BiNiIO6 [P-31c], at 300 K by r2SCAN → median mean free path (MFP) of heat-conducting phonons 23 nm, median vg (heat carriers) 2.2 km/s, τ_median of heat-conducting phonons 10 ps